First-principles data

Q: What does r²SCAN with spin–orbit coupling give for Cd$_{3}$(TeO$_{3}$)$_{2}$Cl$_{2}$ (space group C2/m)?
A: The spin splitting of the valence band is 0.00 meV, the linear spin-splitting coefficient for holes is 0.00 eV Å, the spin splitting of the conduction band is 0.00 meV and the conduction-band spin-splitting coefficient α is 0.00 eV Å.

Q: What does r²SCAN+U give for Ba2V3HP6O22 (space group P-1)?
A: The magnetization M is 0.18 μB per atom.

Q: What does DFT-r2SCAN give for MnRhAl$_{2}$ (space group P4/mmm)?
A: The plasma energy is 5.12 eV, the v$_{F}$,rms is 6.46 ×10⁵ m/s, the product of resistivity and mean free path is 13.3 ×10⁻¹⁶ Ω m², the ω$_{p}$,min is 4.43 eV, the largest intraband plasma frequency is 6.28 eV and the resistivity–mean free path product along the best axis is 9.48 ×10⁻¹⁶ Ω m².

Q: What does r²SCAN with spin–orbit coupling give for AlCr$_{3}$VTe$_{8}$ (space group R3m)?
A: The MAE/V is 2.03 MJ/m³, the magnetocrystalline energy is 1.1 meV per magnetic atom, the magnetocrystalline anisotropy field μ₀H_A is 15 T, the hardness parameter κ is 4.78, the theoretical limit of the magnetic energy product (BH)_max is 22 kJ/m³ and the spin contribution to the magnetization is 0.33 T.

Task: estimate the DFT-r2SCAN result for the (10$\bar{1}$1) facet of NiAs-type cobalt monoselenide (space group P6$_{3}$/mmc) (top layer a half layer of Co, then Se).
Answer: E$_{vac}$ − E$_{F}$ 5.28 eV

Q: What does r²SCAN+rVV10 with HSE06 band edges give for InGaSb$_{2}$ (100) [zincblende (110)]/BaTiSi$_{3}$O$_{9}$ (0001)?
A: The ΔE$_{v}$ (film relative to the substrate) is 3.46 eV and the ΔE$_{c}$ (film relative to the substrate) is -1.50 eV.

Q: What does r²SCAN+rVV10 give for melt-quenched amorphous Ge$_{3}$Si$_{3}$Se$_{4}$ (remark: a learned potential made the glass)?
A: The material density is 3.977 g/cm3, the elastic modulus (E) is 39.873 GPa, the average CN is 3.193, the average bond length is 2.393 angstrom and the formation energy E$_{f}$ is -0.101 eV/atom.

Q: What does DFT-r2SCAN give for CuMg$_{2}$GaS$_{4}$ (space group I$\bar{4}$)?
A: The atomic volume is 20.6 Å^3/atom.

Task: estimate the r²SCAN+rVV10 result for Ba$_{2}$MnS$_{3}$ (space group Pnma) (evaluated at temperature T = 300 K).
Answer: phonon frequency at which cumulative κ$_{lat}$ reaches 50% of the total 38 cm⁻¹ and phonon frequency at which cumulative κ$_{lat}$ reaches 90% of the total 99 cm⁻¹

Task: estimate the DFT-r2SCAN result for TlAgRhF$_{6}$ (space group P312).
Answer: average Bader charge of Tl 0.97 e, average Bader charge of Ag 0.89 e, average Bader charge of Rh 1.94 e and average Bader charge of F -0.63 e

Task: estimate the DFT-HSE06 result for AgCdPS$_{4}$ (space group I$\bar{4}$) (using the NaCdPS$_{4}$ cell parameters) (remark: doubtful).
Answer: reciprocal of the direction-averaged inverse hole effective mass 1.033 m_e

Q: What does r²SCAN+rVV10 give for Rb$_{3}$Ba$_{2}$PaS$_{6}$ (space group C2/m)?
A: The convex hull distance ΔE$_{hull}$ is 0.0 meV per atom, the cohesive energy (E$_{coh}$) is 4.68 eV/atom, the D$_{calc}$ is 4.15 g/cm3 and the E$_{form}$ (SOC) is -1.997 eV/atom.

Q: What does DFT-r2SCAN give for CaAg5Ga2 (space group Immm)?
A: The plasma energy is 5.53 eV, the v$_{F}$,rms is 7.79 ×10⁵ m/s, the product of resistivity and mean free path is 13.7 ×10⁻¹⁶ Ω m², the ω$_{p}$,min is 5.26 eV, the largest intraband plasma frequency is 5.94 eV and the resistivity–mean free path product along the best axis is 12.2 ×10⁻¹⁶ Ω m².

Q: What does derived from AMSET without the carriers' screening of phonons (r²SCAN's bands fitted to HSE06's, with spin-orbit coupling), and from the phonons' Boltzmann equation (r²SCAN) give for CuBeGaSe3 (space group C2221) (temperature: 600, bands: hse06, carriers: electrons, doping: 19)?
A: The figure of merit zT at 600 K and optimal electron doping, with κ$_{l}$ scaled from its 300 K value is 0.069.

Q: What does r²SCAN with spin–orbit coupling give for Ag3Bi3TiS8 (space group R-3m) (remark: The undoped crystal's own electrons and holes change the coefficient by 10 μV/K or more up to 10¹⁸ per cm³ at 600 K and up to 10¹⁹ at 900 K, and the second set's often at heavier doping and lower temperature too. Those values hang on the gap, and on giving electrons and holes the same relaxation time. r2SCAN usually makes a gap too narrow. HSE06 gives these bands a gap of 0.89 eV)?
A: The intrinsic a-axis conductivity normalised by the relaxation time τ at 300 K is 0.00031 ×10¹⁸ per Ω m s, the intrinsic a-axis conductivity normalised by the relaxation time τ at 600 K is 0.17 ×10¹⁸ per Ω m s, the intrinsic a-axis conductivity normalised by the relaxation time τ at 900 K is 1.5 ×10¹⁸ per Ω m s, the c-axis electrical conductivity per relaxation time σ/τ of the undoped material at 300 K is 0.00012 ×10¹⁸ per Ω m s, the c-axis electrical conductivity per relaxation time σ/τ of the undoped material at 600 K is 0.071 ×10¹⁸ per Ω m s and the c-axis electrical conductivity per relaxation time σ/τ of the undoped material at 900 K is 0.71 ×10¹⁸ per Ω m s.

Q: What does r²SCAN+U give for RbK2UBr6 (space group R3)?
A: The U-projected spin moment magnitude from a calculation with spin-orbit coupling is 2.69 Bohr magnetons and the total m$_{s}$ (with SOC) is 2.90 μB per formula unit.

Q: What does DFT-r2SCAN give for SrPd$_{2}$AsP (space group I4mm)?
A: The bulk elastic modulus is 100 GPa.

Q: What does DFT-PBEsol give for AgMg3Zn2 (space group Amm2)?
A: The atomic volume is 17.4 Å^3/atom.

Q: What does r²SCAN+rVV10 give for lead(II) telluride (space group P6$_{3}$/mmc)?
A: The shear modulus of elasticity is 18.5 GPa, the elastic modulus (E) is 48.4 GPa, the Poisson's ratio is 0.31, the D$_{calc}$ is 8.08 g/cm3, the incompressibility K is 41.8 GPa and the A$_{U}$ is 1.0.
Experiment gives PbTe (Fm-3m) a shear modulus of 21.1 GPa (300 K, from measured sound speeds, ultrasonic pulse-echo), a Young's modulus of 58 GPa, a Poisson's ratio of 0.28 (300 K, ultrasonic pulse-echo) and a bulk modulus of 39.8 GPa. Experiment gives PbTe (cubic, Fm-3m) a density of 8.242 g/cm³ (300 K).

Task: estimate the r²SCAN+U+rVV10 result for ScInVCl$_{6}$ (space group P$\bar{3}$1c).
Answer: convex hull distance ΔE$_{hull}$ 21 meV per atom and D$_{calc}$ 2.84 g/cm3

Q: What does r²SCAN with HSE06 band edges give for a Mg vacancy (V$_{\mathrm{Mg}}$) in Mg$_{2}$CdO$_{3}$ (space group P$\bar{3}$m1)?
A: The no-phonon line energy for electron trapping by the defect in charge state -1 is 2.02 eV, the relaxation energy E$_{rel}$ (electron capture, initial charge -1) is 1.11 eV, the average vibrational quantum for electron capture by a centre of charge -1 is 58 meV, the lower bound to the Huang-Rhys S factor for electron capture at a centre in charge state -1 is 19.1, the classical ΔE$_{b}$ for nonradiative electron capture at charge -1 is 0.18 eV and the PL peak position for radiative electron capture by the -1 charge state is 0.91 eV.

Task: estimate the r²SCAN+rVV10 result for P42/mnm TaO2(100) on Fddd RuGa2(010) (remark: this method failed a lab check: work of separation).
Answer: work of separation 1.45 J m-2

Q: What does r²SCAN+rVV10 give for Tl$_{2}$Np$_{2}$HfS$_{6}$ (space group C2/m)?
A: The atomic volume is 27.5 Å^3/atom.

Q: What does r²SCAN shifted to the HSE06 gap give for Ce$_{4}$Si$_{3}$S$_{12}$ (space group R3c)?
A: The ordinary refractive index at 589 nm is 2.35 and the refractive index n$_{c}$ at 589 nm is 2.38.